First-principles data

At the DFT (PBEsol) level, Nb<sub>5</sub>Mn (Cmmm, #65) shows a unit-cell volume (12 atoms) of 195.6 Å³.

According to DFT (PBEsol), BaLaNi2Sb2 (P-3m1) has a cell volume V (Z = 1) of 149.9 Å³.

At the r2SCAN meta-GGA level, Ti<sub>4</sub>VN<sub>4</sub> (I4/m, #87) shows a unit-cell volume (Z = 2) of 185.4 Å³ and a volume per atom of 10.30 Å³.

According to PET-OMat-S (machine-learned potential), CsMgInBr<sub>2</sub>Cl<sub>4</sub> (C2, #5) has a cell volume of 633.9 Å³ and a number of formula units Z of 2.

According to r2SCAN meta-GGA, CaPt<sub>2</sub> (P6<sub>3</sub>/mmc, #194) has a unit cell volume of 224.9 Å³, a number of atoms in the cell of 12 and a volume per atom of 18.74 Å³.

At the DFT (PBEsol) level, Al<sub>8</sub>AsP<sub>3</sub>Sb<sub>4</sub> (C2, #5) shows a unit-cell volume (32 atoms) of 793.6 Å³ and a volume per atom of 24.80 Å³.

At the PET-OMat-S+D3(BJ) (machine-learned potential) level, PbGe<sub>2</sub>Si<sub>3</sub>N<sub>8</sub> (R-3m, #166) shows a unit-cell volume (hexagonal axes, Z = 3) of 419.5 Å³.

At the r2SCAN meta-GGA level, stannite-type Cu2HgSnTe4 shows a unit cell volume (Z = 2) of 484.3 Å³.